First-principles data

## Ba7CaNb4V4O24 (P1)
HSE06 results
cell volume: 520.0 Å³
number of formula units Z: 1

## K2LiTiCl6 (P-3m1)
r2SCAN results
unit cell volume: 250.5 Å³
number of atoms in the cell: 10
volume per atom: 25.05 Å³

## Sr2Au2ZnSi5 (Amm2)
LDA results
unit cell volume (Z = 2): 379.0 Å³

## Cu2InAlO4 (C2/m)
SevenNet-0+D3(BJ) (machine-learned potential) results
cell volume V: 191.5 Å³
number of formula units Z: 2

## Sc4Se5S (Pm)
PET-MAD-S 1.6 (machine-learned potential) results
cell volume: 242.9 Å³
number of formula units Z: 1

## Hg2PCl (R3m)
SevenNet-l3i5 (machine-learned potential) results
cell volume (hexagonal axes): 363.8 Å³
number of atoms in the cell: 12

## FeIr7 (Fm-3m)
HSE06 results
remark: not the ground state
unit-cell volume: 445.6 Å³
number of formula units Z: 4

## BeLa2Sb2S (P-6m2)
r²SCAN+rVV10 results
cell volume V: 205.6 Å³
number of formula units Z: 1

## RbVOBr3Cl (P1)
r2SCAN results
volume of the conventional unit cell (7 atoms): 200.8 Å³
volume per atom: 28.68 Å³

## CsBrF2 (R-3m)
SOGGA results
volume of the unit cell (hexagonal axes): 367.6 Å³
number of atoms in the cell: 12
volume per atom: 30.63 Å³

## Na3LiC2O6 (P-6m2)
PBEsol results
cell volume: 145.0 Å³
number of formula units Z: 1

## LaPdMnGe2 (I-4m2)
r²SCAN+rVV10 results
volume of the unit cell: 193.1 Å³
number of formula units Z: 2

## altaite (lead telluride)
optB88-vdW results
cell volume V: 281.3 Å³
number of atoms in the cell: 8

## ordered MgSn0.5Ge0.5As2 (I-4)
HSE06 results
volume of the unit cell (16 atoms): 417.1 Å³

## PbMgSSe (R-3m)
HSE06 results
unit cell volume (hexagonal axes): 558.0 Å³
number of atoms in the cell: 24

## Na2SnBr4 (Cmmm)
PBEsol results
unit cell volume: 427.0 Å³
number of atoms in the cell: 14
volume per atom: 30.50 Å³